Computed values

SevenNet-0 (machine-learned potential) run on Cs4RbCuO2Te (space group P4/mmm), +2.25% shear strain between [110] and [001] (remark: without LO-TO splitting) finished: highest-frequency Γ mode without LO–TO splitting = 616 cm⁻¹
r2SCAN+rVV10 run on Cs3(CO3)F (space group R-3c) finished: calculated direct gap Eg^dir = 4.05 eV
r2SCAN run on HfNiRuZn (space group Pmmm) finished: 5d-projected local density of states at the Fermi level per eV per hafnium atom = 0.20, 3d-projected local density of states at the Fermi level per eV per nickel atom = 0.12, 4d-projected local density of states at the Fermi level per eV per ruthenium atom = 0.12, 3d-projected local density of states at the Fermi level per eV per zinc atom = 0.009
PBEsol run on α-tantalum hemicarbide (space group P3̄m1) finished: electronic density of states near the Fermi level (within about 0.2 eV) = 0.242 states/eV per atom
HSE06 run on Sc2Se3 (space group P-31c) finished: calculated energy gap = 1.8 eV; vs measured: Sc2Se3 (Fddd): band gap 2.13 eV
r2SCAN run on Pr4NS3Cl3 (space group P63mc), at 300 K finished: median heat-carrier MFP = 2.4 nm, median phonon group velocity (heat-carrying modes) = 1.6 km/s, thermal-conductivity-weighted median phonon lifetime = 1.8 ps
r2SCAN+U run on Co₃OF₅ (space group P1̄) finished: 3d orbital population per Co atom (occupied states) = 7.0, occupied Co 3d band centre relative to the VBM = -3.07 eV, 2p orbital population per O atom (occupied states) = 5.0, occupied O 2p band centre relative to the VBM = -2.81 eV, 2p orbital population per F atom (occupied states) = 5.7, occupied F 2p band centre relative to the VBM = -4.55 eV
r2SCAN run on β-Ga2O3 (space group C2/m), C on O's site next to interstitial Ga (remark: C_O–Ga_i(+6) may not be converged) finished: (+6/+3) CTL above the VBM = 0.70 eV
r2SCAN run on SrCrAtO₆ (space group P312) finished: Cr–O nearest-neighbor distance = 1.92 Å, At–O nearest-neighbor distance = 2.07 Å, Sr–O nearest-neighbor distance = 2.54 Å
r2SCAN+rVV10 run on tetragonal SnO₂(100) grown on cubic Cu₃NbSe₄(110) finished: interface separation energy = 0.778 J/m2, minimum distance across the interface d_min = 1.91 Å, interfacial dipole shift = 1.13 eV
r2SCAN+rVV10 shifted to the HSE06 gap run on C₁₆H₁₀CdCl₂N₁₀S₂ (space group P1̄) finished: static index of refraction (electronic only) = 1.82, electronic part of the relative permittivity (εel) = 3.33, n(589 nm) = 1.87, double refraction at long wavelengths = 0.459, birefringence at 589 nm = 0.502, constringence = 23
HSE06 run on monoclinic zirconia (space group P2₁/c), pair made of Nb incorporated on the Zr sublattice and Sr incorporated on the Zr sublattice (Nb_{Zr}–Sr_{Zr}) (remark: the host may rearrange around Nb_Zr–Sr_Zr(+1)) finished: (+1/-1) CTL above the VBM = 1.07 eV, (+1/-1) CTL below the CBM = 4.14 eV